{"formula": "TlZnSbSe3", "sg": "P21/m", "xc": "r2SCAN+rVV10", "electric field gradient (EFG) V_zz at antimony nuclei [×10²¹ V/m²]": -7.99, "η_Q(Sb)": 0.09, "Sb quadrupolar coupling magnitude [MHz]": 105, "Sb NQR frequency ν_NQR (highest line) [MHz]": 31.4}
{"formula": "Rb4Na2BiSb", "sg": "P-6m2, no. 187", "xc": "r2SCAN+rVV10", "electric field gradient (EFG) V_zz at bismuth nuclei [×10²¹ V/m²]": 0.045, "η_Q(Bi)": 0.00, "Bi quadrupolar coupling magnitude [MHz]": 0.456, "Bi NQR frequency ν_NQR (highest line) [MHz]": 0.076, "electric field gradient (EFG) V_zz at antimony nuclei [×10²¹ V/m²]": -1.33, "η_Q(Sb)": 0.00}
{"formula": "Pt6B", "sg": "Fddd, no. 70", "xc": "r2SCAN", "electric field gradient (EFG) V_zz at boron nuclei [×10²¹ V/m²]": 0.73, "η_Q(B)": 0.67, "B quadrupolar coupling magnitude [MHz]": 0.712, "B NQR frequency ν_NQR (highest line) [MHz]": 0.382}
{"formula": "Hf2CrFe3", "sg": "R-3m, no. 166", "xc": "r2SCAN", "electric field gradient (EFG) V_zz at hafnium nuclei [×10²¹ V/m²]": 4.42, "η_Q(Hf)": 0.00, "Hf quadrupolar coupling magnitude [MHz]": 360, "Hf NQR frequency ν_NQR (highest line) [MHz]": 77.1, "electric field gradient (EFG) V_zz at chromium nuclei [×10²¹ V/m²]": -0.73, "η_Q(Cr)": 0.00}
{"formula": "CsCaInO3", "sg": "Cmcm, no. 63", "xc": "r2SCAN", "electric field gradient (EFG) V_zz at cesium nuclei [×10²¹ V/m²]": 19.1, "η_Q(Cs)": 0.02, "Cs quadrupolar coupling magnitude [MHz]": 1.59, "Cs NQR frequency ν_NQR (highest line) [MHz]": 0.340, "electric field gradient (EFG) V_zz at calcium nuclei [×10²¹ V/m²]": -0.61, "η_Q(Ca)": 0.86}
{"formula": "ordered SrSn1.5Ge0.5", "sg": "Pmm2, no. 25", "xc": "r2SCAN", "electric field gradient (EFG) V_zz at germanium nuclei [×10²¹ V/m²]": 8.25, "η_Q(Ge)": 0.70, "Ge quadrupolar coupling magnitude [MHz]": 39.1, "Ge NQR frequency ν_NQR (highest line) [MHz]": 6.25}
{"formula": "NiPd6Pt", "sg": "P4/mmm, no. 123", "xc": "r2SCAN", "electric field gradient (EFG) V_zz at nickel nuclei [×10²¹ V/m²]": 3.05, "η_Q(Ni)": 0.00, "Ni quadrupolar coupling magnitude [MHz]": 11.9, "Ni NQR frequency ν_NQR (highest line) [MHz]": 5.97}
{"formula": "NdNi5Sn", "sg": "P63/mmc, no. 194", "xc": "r2SCAN", "electric field gradient (EFG) V_zz at tin nuclei [×10²¹ V/m²]": -10.8, "η_Q(Sn)": 0.00}
{"formula": "Mn3BrCl7", "sg": "P3m1, no. 156", "xc": "r2SCAN+U+rVV10", "electric field gradient (EFG) V_zz at manganese nuclei [×10²¹ V/m²]": -1.12, "η_Q(Mn)": 0.20, "Mn quadrupolar coupling magnitude [MHz]": 8.93, "Mn NQR frequency ν_NQR (highest line) [MHz]": 2.66, "electric field gradient (EFG) V_zz at bromine nuclei [×10²¹ V/m²]": -2.86, "η_Q(Br)": 0.00}
{"formula": "BaAg2In", "sg": "R-3m, no. 166", "xc": "r2SCAN", "electric field gradient (EFG) V_zz at indium nuclei [×10²¹ V/m²]": 7.93, "η_Q(In)": 0.00, "In quadrupolar coupling magnitude [MHz]": 148, "In NQR frequency ν_NQR (highest line) [MHz]": 24.7}
{"formula": "TmMnGe", "sg": "Pnma", "xc": "r2SCAN", "electric field gradient (EFG) V_zz at manganese nuclei [×10²¹ V/m²]": 1.53, "η_Q(Mn)": 0.55, "Mn quadrupolar coupling magnitude [MHz]": 12.2, "Mn NQR frequency ν_NQR (highest line) [MHz]": 3.48, "electric field gradient (EFG) V_zz at germanium nuclei [×10²¹ V/m²]": 5.03, "η_Q(Ge)": 0.27}
{"formula": "Ti3Rh3Ge2Si", "sg": "P-62m, no. 189", "xc": "r2SCAN", "electric field gradient (EFG) V_zz at germanium nuclei [×10²¹ V/m²]": -1.57, "η_Q(Ge)": 0.00, "Ge quadrupolar coupling magnitude [MHz]": 7.43, "Ge NQR frequency ν_NQR (highest line) [MHz]": 1.24, "electric field gradient (EFG) V_zz at silicon nuclei [×10²¹ V/m²]": -2.82, "η_Q(Si)": 0.00}
{"formula": "CsYBeF6", "sg": "P21/m, no. 11", "xc": "r2SCAN", "electric field gradient (EFG) V_zz at beryllium nuclei [×10²¹ V/m²]": 0.047, "η_Q(Be)": 0.87, "Be quadrupolar coupling magnitude [MHz]": 0.060, "Be NQR frequency ν_NQR (highest line) [MHz]": 0.034}
{"formula": "Ta2CSe2", "sg": "P-3m1, no. 164", "xc": "r2SCAN+rVV10", "electric field gradient (EFG) V_zz at selenium nuclei [×10²¹ V/m²]": -5.42, "η_Q(Se)": 0.00}
{"formula": "Li3Ce3USe8", "sg": "R-3m, no. 166", "xc": "r2SCAN+rVV10", "electric field gradient (EFG) V_zz at lithium nuclei [×10²¹ V/m²]": 0.025, "η_Q(Li)": 0.25, "Li quadrupolar coupling magnitude [MHz]": 0.024, "Li NQR frequency ν_NQR (highest line) [MHz]": 0.012}
{"formula": "Ni6InAl", "sg": "P4/mmm", "xc": "r2SCAN", "electric field gradient (EFG) V_zz at indium nuclei [×10²¹ V/m²]": 1.79, "η_Q(In)": 0.00, "In quadrupolar coupling magnitude [MHz]": 33.5, "In NQR frequency ν_NQR (highest line) [MHz]": 5.58, "electric field gradient (EFG) V_zz at aluminum nuclei [×10²¹ V/m²]": -0.21, "η_Q(Al)": 0.00}
{"formula": "Nb4Ir5Al", "sg": "P4/mmm, no. 123", "xc": "r2SCAN", "electric field gradient (EFG) V_zz at aluminum nuclei [×10²¹ V/m²]": -0.33, "η_Q(Al)": 0.00, "Al quadrupolar coupling magnitude [MHz]": 1.15, "Al NQR frequency ν_NQR (highest line) [MHz]": 0.346}
{"formula": "Sc2Rh2Zn", "sg": "C2/c", "xc": "r2SCAN", "electric field gradient (EFG) V_zz at scandium nuclei [×10²¹ V/m²]": 3.02, "η_Q(Sc)": 0.40, "Sc quadrupolar coupling magnitude [MHz]": 16.1, "Sc NQR frequency ν_NQR (highest line) [MHz]": 3.39, "electric field gradient (EFG) V_zz at rhodium nuclei [×10²¹ V/m²]": -15.2, "η_Q(Rh)": 0.60}
{"formula": "Sc2VFe5B2", "sg": "P4/mbm, no. 127", "xc": "r2SCAN", "electric field gradient (EFG) V_zz at scandium nuclei [×10²¹ V/m²]": -2.08, "η_Q(Sc)": 0.80, "Sc quadrupolar coupling magnitude [MHz]": 11.0, "Sc NQR frequency ν_NQR (highest line) [MHz]": 2.20, "electric field gradient (EFG) V_zz at vanadium nuclei [×10²¹ V/m²]": -2.36, "η_Q(V)": 0.12}
{"formula": "TlFe3F9", "sg": "Amm2, no. 38", "xc": "r2SCAN+U", "electric field gradient (EFG) V_zz at thallium nuclei [×10²¹ V/m²]": 4.71, "η_Q(Tl)": 0.82}
{"formula": "PbCr3S5", "sg": "C2/m, no. 12", "xc": "r2SCAN", "electric field gradient (EFG) V_zz at lead nuclei [×10²¹ V/m²]": -63.2, "η_Q(Pb)": 0.31}
{"formula": "Rb2Cr2NpS6", "sg": "C2/m", "xc": "r2SCAN", "electric field gradient (EFG) V_zz at rubidium nuclei [×10²¹ V/m²]": -8.22, "η_Q(Rb)": 0.12, "Rb quadrupolar coupling magnitude [MHz]": 26.5, "Rb NQR frequency ν_NQR (highest line) [MHz]": 13.3, "electric field gradient (EFG) V_zz at chromium nuclei [×10²¹ V/m²]": -0.60, "η_Q(Cr)": 0.13}
{"formula": "Sr3LaBi4Cu2O12", "sg": "P1, no. 1", "xc": "r2SCAN+U+rVV10", "electric field gradient (EFG) V_zz at lanthanum nuclei [×10²¹ V/m²]": -9.13, "η_Q(La)": 0.22, "La quadrupolar coupling magnitude [MHz]": 45.5, "La NQR frequency ν_NQR (highest line) [MHz]": 9.70}
{"formula": "C23H14O", "sg": "P-1, no. 2", "xc": "r2SCAN+rVV10", "electric field gradient (EFG) V_zz at oxygen nuclei [×10²¹ V/m²]": -17.9, "η_Q(O)": 0.24, "O quadrupolar coupling magnitude [MHz]": 11.1, "O NQR frequency ν_NQR (highest line) [MHz]": 3.28}
{"formula": "MnIrAsO6", "sg": "P-31c, no. 163", "xc": "r2SCAN+U", "electric field gradient (EFG) V_zz at manganese nuclei [×10²¹ V/m²]": -0.26, "η_Q(Mn)": 0.00, "Mn quadrupolar coupling magnitude [MHz]": 2.08, "Mn NQR frequency ν_NQR (highest line) [MHz]": 0.625, "electric field gradient (EFG) V_zz at arsenic nuclei [×10²¹ V/m²]": 2.60, "η_Q(As)": 0.00}
{"formula": "SrPd3Zn2", "sg": "P6/mmm, no. 191", "xc": "r2SCAN", "electric field gradient (EFG) V_zz at strontium nuclei [×10²¹ V/m²]": 3.09, "η_Q(Sr)": 0.00, "Sr quadrupolar coupling magnitude [MHz]": 22.8, "Sr NQR frequency ν_NQR (highest line) [MHz]": 3.79, "electric field gradient (EFG) V_zz at palladium nuclei [×10²¹ V/m²]": -10.9, "η_Q(Pd)": 0.22}
{"formula": "pyrochlore Nd2Ru2O7", "xc": "r2SCAN", "electric field gradient (EFG) V_zz at ruthenium nuclei [×10²¹ V/m²]": -17.4, "η_Q(Ru)": 0.04, "Ru quadrupolar coupling magnitude [MHz]": 194, "Ru NQR frequency ν_NQR (highest line) [MHz]": 58.1}
{"formula": "ZnAtO3(OH)", "sg": "Cc, no. 9", "xc": "r2SCAN", "electric field gradient (EFG) V_zz at zinc nuclei [×10²¹ V/m²]": -5.47, "η_Q(Zn)": 0.85, "Zn quadrupolar coupling magnitude [MHz]": 16.1, "Zn NQR frequency ν_NQR (highest line) [MHz]": 4.37, "electric field gradient (EFG) V_zz at astatine nuclei [×10²¹ V/m²]": -69.6, "η_Q(At)": 0.65}
{"formula": "Rb3MoBr6", "sg": "P21/c, no. 14", "xc": "r2SCAN+U+rVV10", "electric field gradient (EFG) V_zz at molybdenum nuclei [×10²¹ V/m²]": 1.00, "η_Q(Mo)": 0.37, "Mo quadrupolar coupling magnitude [MHz]": 0.531, "Mo NQR frequency ν_NQR (highest line) [MHz]": 0.155}
{"formula": "C5H9DyN2O8", "sg": "C2221, no. 20", "xc": "r2SCAN+rVV10", "electric field gradient (EFG) V_zz at nitrogen nuclei [×10²¹ V/m²]": -5.05, "η_Q(N)": 0.48, "N quadrupolar coupling magnitude [MHz]": 2.49, "N NQR frequency ν_NQR (highest line) [MHz]": 2.17}
{"formula": "KTlV2O6", "sg": "C2/c, no. 15", "xc": "r2SCAN", "electric field gradient (EFG) V_zz at potassium nuclei [×10²¹ V/m²]": 0.84, "η_Q(K)": 0.93, "K quadrupolar coupling magnitude [MHz]": 1.23, "K NQR frequency ν_NQR (highest line) [MHz]": 0.698, "electric field gradient (EFG) V_zz at thallium nuclei [×10²¹ V/m²]": 8.60, "η_Q(Tl)": 0.88}
{"formula": "Ba2PtZn3Ga4", "sg": "P-4m2, no. 115", "xc": "r2SCAN", "electric field gradient (EFG) V_zz at barium nuclei [×10²¹ V/m²]": 2.62, "η_Q(Ba)": 0.13, "Ba quadrupolar coupling magnitude [MHz]": 14.9, "Ba NQR frequency ν_NQR (highest line) [MHz]": 7.49}